Calculated properties

| crystal | space group | system | theory | remark | result |
|---|---|---|---|---|---|
| Al2W2Ti | P4/mbm | - | PBEsol | - | elastic stiffness constant C33 317.1 GPa; elastic stiffness constant C44 143.3 GPa; ν_VRH 0.244; longitudinal sound speed in the polycrystalline material 5.842 km/s; S-wave velocity of the polycrystalline material 3.397 km/s; elastic Debye temperature θ_D 452.8 K |
| Ni2Ca5Sb | I4/mcm | - | r2SCAN | - | occupation n_3d per Ni atom 9.1; barycentre of the filled part of the Ni 3d band referenced to the Fermi energy -1.42 eV; occupation n_5s per Sb atom 1.8; barycentre of the filled part of the Sb 5s band referenced to the Fermi energy -9.49 eV; occupation n_5p per Sb atom 4.9; barycentre of the filled part of the Sb 5p band referenced to the Fermi energy -2.67 eV |
| CaHfN2 | R-3m | - | PET-MAD-S 1.6 (machine-learned potential) | without LO-TO splitting | highest phonon wavenumber at q = 0 (without LO–TO splitting) 636 cm⁻¹ |
| BiCdSb | P-1 | - | r²SCAN+rVV10 | - | reflectance at 450 nm 65 %; reflectance at 550 nm 66 %; reflectance at 633 nm 66 %; reflectance at 650 nm 66 % |
| Bi2BaO6 | P-31m | - | r2SCAN | - | F_vib including zero-point energy at 50 K 56 meV/atom; F_vib including zero-point energy at 100 K 53 meV/atom; F_vib including zero-point energy at 200 K 39 meV/atom; F_vib including zero-point energy at 298 K 17 meV/atom; F_vib including zero-point energy at 600 K -87 meV/atom; F_vib including zero-point energy at 1000 K -282 meV/atom |
| trigonal PtSe2(0001)/trigonal PtS2(0001) stack | - | - | r²SCAN+rVV10 | - | minimum interfacial distance 3.45 Å; interface dipole potential -0.28 eV |
| NpBaK2Se4 | P2/m | - | r²SCAN+rVV10 | - | average volume per atom 32.4 A^3/atom |
| 2H-WSe2 | P63/mmc | Ag on W's site, in the growth that favours it most | r²SCAN+rVV10 with HSE06 band edges | further charges may be stable | defect formation energy ΔH_D,q (q = +2, E_F = E_V) 3.88 eV; defect formation energy ΔH_D,q (q = +1, E_F = E_V) 3.57 eV; defect formation energy ΔH_D,q (q = 0, E_F = E_V) 3.75 eV; defect formation energy ΔH_D,q (q = -1, E_F = E_V) 4.44 eV; defect formation energy ΔH_D,q (q = -2, E_F = E_V) 5.58 eV; defect formation energy ΔH_D,q (q = -3, E_F = E_V) 7.21 eV |